Computed values

Crystal  Space group  Method  Result
Sr<sub>3</sub>In<sub>2</sub>Sn  Cmmm  DFT (r2SCAN)  elastic constant (C11) 64.9 GPa; elastic constant (C12) 15.6 GPa; elastic constant (C13) 25.8 GPa; elastic constant (C22) 49.4 GPa
Y<sub>3</sub>TiGa<sub>12</sub>  P4/mmm  DFT (r2SCAN)  elastic constant (C11) 137 GPa; elastic constant (C12) 50.5 GPa; elastic constant (C13) 50.1 GPa; elastic constant (C33) 129 GPa; elastic constant (C44) 37.5 GPa; elastic constant (C66) 34.4 GPa
VAlGe  P3<sub>2</sub>12  DFT (r2SCAN)  elastic constant (C11) 248 GPa; elastic constant (C12) 45.6 GPa; elastic constant (C13) 50.5 GPa; elastic constant (C33) 286 GPa; elastic constant (C44) 57.6 GPa; elastic constant (C15) -3.9 GPa
ZrTiPd<sub>2</sub>Sn<sub>2</sub>  Pm  DFT (r2SCAN)  elastic constant (C46) -0.2 GPa
RbLiZn2O3  P42/mnm  DFT (r2SCAN)  elastic constant (C11) 123 GPa; elastic constant (C12) 63.2 GPa; elastic constant (C13) 53.7 GPa; elastic constant (C33) 156 GPa; elastic constant (C44) 37.2 GPa; elastic constant (C66) 39.1 GPa
KSe3  C2  r2SCAN+rVV10 and r2SCAN  elastic constant (C11) 26.7 GPa; elastic constant (C12) 3.3 GPa; elastic constant (C13) 12.5 GPa; elastic constant (C22) 34.0 GPa; elastic constant (C23) 10.1 GPa; elastic constant (C33) 27.9 GPa
NiP<sub>4</sub>O<sub>12</sub>  C2/c  r2SCAN+U  elastic constant (C46) -3.9 GPa
PdSnS  P213  DFT (r2SCAN)  elastic constant (C11) 184 GPa; elastic constant (C12) 63.7 GPa; elastic constant (C44) 43.4 GPa
Mg<sub>2</sub>Pd<sub>8</sub>Pt<sub>3</sub>  P-1  DFT (r2SCAN)  elastic constant (C24) 5.7 GPa; elastic constant (C25) -12.7 GPa; elastic constant (C26) 22.6 GPa; elastic constant (C34) -16.2 GPa; elastic constant (C35) -9.9 GPa; elastic constant (C36) -11.6 GPa
Mg<sub>3</sub>Au<sub>2</sub>Zn<sub>2</sub>  Cmmm  DFT (r2SCAN)  elastic constant (C11) 131 GPa; elastic constant (C12) 69.5 GPa; elastic constant (C13) 65.4 GPa; elastic constant (C22) 158 GPa; elastic constant (C23) 45.4 GPa; elastic constant (C33) 100 GPa
TiAu4  I4/m  DFT (r2SCAN)  elastic constant (C11) 202 GPa; elastic constant (C12) 126 GPa; elastic constant (C13) 144 GPa; elastic constant (C33) 189 GPa; elastic constant (C44) 65.7 GPa; elastic constant (C66) 46.7 GPa
Sc7V9O24  P1  r2SCAN+U  elastic constant (C44) 86.5 GPa; elastic constant (C55) 73.0 GPa; elastic constant (C66) 88.8 GPa; elastic constant (C14) -0.2 GPa; elastic constant (C15) -5.6 GPa; elastic constant (C16) -1.3 GPa
La4Ti3O8S4  C2  DFT (r2SCAN)  elastic constant (C46) 3.2 GPa
CaCuAl<sub>2</sub>  Cmcm  DFT (r2SCAN)  elastic constant (C11) 142 GPa; elastic constant (C12) 35.4 GPa; elastic constant (C13) 52.1 GPa; elastic constant (C22) 82.0 GPa; elastic constant (C23) 13.6 GPa; elastic constant (C33) 128 GPa
η-carbide-type Ti<sub>4</sub>Cu<sub>2</sub>O  -  DFT (r2SCAN)  elastic constant (C11) 297 GPa; elastic constant (C12) 101 GPa; elastic constant (C44) 80.1 GPa
stannous sulfate  P-1  r2SCAN+rVV10  elastic constant (C45) 3.7 GPa; elastic constant (C46) 4.5 GPa; elastic constant (C56) 6.5 GPa
Zr<sub>5</sub>CuPb<sub>3</sub>  P6<sub>3</sub>/mcm  DFT (r2SCAN)  elastic constant (C11) 208 GPa; elastic constant (C12) 76.7 GPa; elastic constant (C13) 55.6 GPa; elastic constant (C33) 197 GPa; elastic constant (C44) 61.8 GPa
Sr<sub>3</sub>PtIn  C2/m  DFT (r2SCAN)  elastic constant (C46) -3.4 GPa
ScFe<sub>4</sub>Sn<sub>6</sub>  I-42m  DFT (r2SCAN)  elastic constant (C11) 137 GPa; elastic constant (C12) 36.4 GPa; elastic constant (C13) 49.6 GPa; elastic constant (C33) 136 GPa; elastic constant (C44) 26.9 GPa; elastic constant (C66) 13.0 GPa
La<sub>6</sub>CrGe<sub>2</sub>Se<sub>14</sub>  P1  r2SCAN+rVV10  elastic constant (C45) 1.0 GPa; elastic constant (C46) -1.3 GPa; elastic constant (C56) 0.3 GPa
Ag<sub>2</sub>MgSiSe<sub>3</sub>S  Cm  DFT (r2SCAN)  elastic constant (C44) 18.1 GPa; elastic constant (C55) 20.4 GPa; elastic constant (C66) 10.0 GPa; elastic constant (C15) -0.7 GPa; elastic constant (C25) -0.6 GPa; elastic constant (C35) -0.5 GPa
Sr<sub>2</sub>Rh<sub>2</sub>Ga  C2/c  DFT (r2SCAN)  elastic constant (C46) 5.2 GPa
KYb(CO<sub>3</sub>)<sub>2</sub>  C2/c  DFT (r2SCAN)  elastic constant (C44) 16.3 GPa; elastic constant (C55) 29.9 GPa; elastic constant (C66) 65.0 GPa; elastic constant (C15) 6.0 GPa; elastic constant (C25) -8.1 GPa; elastic constant (C35) 5.3 GPa
Ba<sub>2</sub>Zn<sub>2</sub>Ge  C2/m  DFT (r2SCAN)  elastic constant (C46) -0.4 GPa